According to DFT-LDA, Cu2In4SbPTe4 (space group C222) has a unit cell volume of 700.3 Å³, a number of formula units Z of 2 and a volume per atom of 29.18 Å³.
At the r2SCAN+rVV10 level, monoclinic HfTi2GeO8 (space group #6) shows a unit cell volume of 205.6 Å³ and a number of formula units Z of 1.
According to r2SCAN meta-GGA, ThSb2 (space group P4/nmm) has a volume of the conventional unit cell of 179.2 Å³, a number of formula units Z of 2 and a volume per atom of 29.86 Å³.
At the MACE-MPA-0 (machine-learned potential) level, monoclinic lead silicide PbSi2 (space group #12) shows a unit cell volume of 315.8 Å³ and a number of formula units Z of 4.
At the RPBE level, LuYIr6BC3 (space group P-6m2) shows a cell volume V (Z = 1) of 161.1 Å³.
At the PET-OMat-S (machine-learned potential) level, half-Heusler lithium zinc arsenide shows a volume of the conventional unit cell (Z = 4) of 212.1 Å³.
According to PET-OMat-S (machine-learned potential), Li2Sr2PAs (space group P-6m2) has a cell volume V (6 atoms) of 139.0 Å³.
At the GGA-PBE level, tetragonal intermetallic Ti2TaWRu4 (space group #123) shows a unit cell volume of 121.0 Å³ and a number of formula units Z of 1.
At the r2SCAN meta-GGA level, tetragonal intermetallic Th2Al (space group #140) shows a unit cell volume of 338.9 Å³, a number of atoms in the cell of 12 and a volume per atom of 28.24 Å³.
At the r2SCAN meta-GGA level, Li5SnP3 (space group C2/c) shows a volume of the unit cell (Z = 4) of 638.6 Å³.
According to optB88-vdW, InS (space group F-43m) has a unit cell volume of 249.0 Å³ and a number of formula units Z of 4.
According to r2SCAN meta-GGA, antifluorite sodium sulfide (space group #225) has a unit-cell volume of 277.9 Å³ and a number of formula units Z of 4.
According to r2SCAN+SOC, HfTiNbGe (space group P4mm) has a unit cell volume (Z = 1) of 70.67 Å³ and a volume per atom of 17.67 Å³.
According to optB86b-vdW, orthorhombic LaBr3 (lanthanum bromide) (space group #63) has a unit cell volume (Z = 4) of 488.4 Å³.
According to r2SCAN meta-GGA, CaReO3 (space group C2221) has a cell volume of 489.2 Å³, a number of atoms in the cell of 40 and a volume per atom of 12.23 Å³.
At the MACE-MPA-0 (machine-learned potential) level, tetragonal intermetallic Zr4Ag (space group #139) shows a volume of the unit cell (Z = 2) of 221.5 Å³ and a volume per atom of 22.15 Å³.
According to GGA-PBEsol, trigonal cadmium mercury telluride CdHg2Te3 (space group #156) has a unit cell volume of 206.9 Å³, a number of formula units Z of 1 and a volume per atom of 34.49 Å³.
At the GGA-PBEsol level, trigonal In3AlGa2As3Sb3 (space group #157) shows a cell volume V of 342.2 Å³ and a number of formula units Z of 1.
According to PBE+D3(BJ), hexagonal nickel niobium sulfide NiNbS4 (space group #187) has a conventional cell volume of 105.4 Å³ and a number of formula units Z of 1.
According to r2SCAN meta-GGA, tetragonal intermetallic TiW5Ru3Sn (space group #129) has a unit cell volume of 309.8 Å³, a number of formula units Z of 2 and a volume per atom of 15.49 Å³.
At the AM05 level, monoclinic AlI3 (aluminum iodide) (space group #14) (remark: it relaxed far from the starting structure) shows a volume of the unit cell (16 atoms) of 4196 Å³ and a volume per atom of 262.2 Å³.
According to GGA-PBEsol, rhombohedral lead zirconium niobium oxide Pb2ZrNbO6 (space group #160) has a cell volume V (hexagonal axes, 30 atoms) of 414.9 Å³.
At the r2SCAN meta-GGA level, rhombohedral cesium sodium iridium fluoride Cs2NaIrF6 (space group #166) shows a volume of the unit cell (hexagonal axes) of 1048 Å³ and a number of formula units Z of 6.
According to HSE06 hybrid DFT, orthorhombic hafnium titanium silicide HfTiSi (space group #46) has a unit cell volume of 204.5 Å³ and a number of formula units Z of 4.